Calculated properties

- NiCr3(PO4)6 [P1]: r2SCAN+U mean Bader basin volume V_Bader of Ni 7.1 Å3, mean Bader basin volume V_Bader of Cr 6.4 Å3, mean Bader basin volume V_Bader of P 2.8 Å3, mean Bader basin volume V_Bader of O 14.9 Å3
- C7H5IO [P21/c]: r2SCAN+rVV10 mean Bader basin volume V_Bader of C 10.2 Å3, mean Bader basin volume V_Bader of H 6.4 Å3, mean Bader basin volume V_Bader of O 17.7 Å3, mean Bader basin volume V_Bader of I 44.9 Å3
- V5WRh2 [Amm2]: DFT (r2SCAN) mean Bader basin volume V_Bader of V 10.6 Å3, mean Bader basin volume V_Bader of W 18.7 Å3, mean Bader basin volume V_Bader of Rh 18.6 Å3
- BaCaZr8(PO4)12 [P-1]: DFT (r2SCAN) mean Bader basin volume V_Bader of Ba 25.5 Å3, mean Bader basin volume V_Bader of Ca 14.4 Å3, mean Bader basin volume V_Bader of Zr 10.1 Å3, mean Bader basin volume V_Bader of P 2.7 Å3, mean Bader basin volume V_Bader of O 17.0 Å3
- Ba3Al2MoO8 [P-3m1]: r2SCAN+U mean Bader basin volume V_Bader of Ba 22.8 Å3, mean Bader basin volume V_Bader of Al 3.5 Å3, mean Bader basin volume V_Bader of Mo 10.4 Å3, mean Bader basin volume V_Bader of O 15.0 Å3
- Y3Ag2Ga [P4/mmm]: DFT (r2SCAN) mean Bader basin volume V_Bader of Y 17.2 Å3, mean Bader basin volume V_Bader of Ag 30.0 Å3, mean Bader basin volume V_Bader of Ga 29.2 Å3
- C20H18F8I2N4O2 [P-1]: r2SCAN+rVV10 mean Bader basin volume V_Bader of C 8.4 Å3, mean Bader basin volume V_Bader of H 6.1 Å3, mean Bader basin volume V_Bader of O 17.4 Å3, mean Bader basin volume V_Bader of N 14.3 Å3, mean Bader basin volume V_Bader of I 44.4 Å3, mean Bader basin volume V_Bader of F 14.3 Å3
- gadolinium scandate [P63/mmc]: DFT (r2SCAN) mean Bader basin volume V_Bader of Gd 14.3 Å3, mean Bader basin volume V_Bader of Sc 9.3 Å3, mean Bader basin volume V_Bader of O 15.3 Å3